With LDA, we obtain for the beryllium cadmium mercury selenide BeCd<sub>2</sub>Hg<sub>2</sub>Se<sub>5</sub> (I-4m2, #119) a volume of the conventional unit cell (20 atoms) of 504.7 Å³. Calculations on Ir3Fe3Ni (Cmcm) with MACE-MPA-0 (machine-learned potential) yield a volume of the conventional unit cell of 364.2 Å³ and a number of formula units Z of 4. With r2SCAN+rVV10, we obtain for Cs<sub>3</sub>OI (P6<sub>3</sub>/mmc, #194) a volume of the conventional unit cell of 389.0 Å³ and a number of atoms in the cell of 10. With PBEsol, we obtain for ordered AlP<sub>0.4</sub>As<sub>0.6</sub> (Cm, #8) a volume of the conventional unit cell (20 atoms) of 436.9 Å³.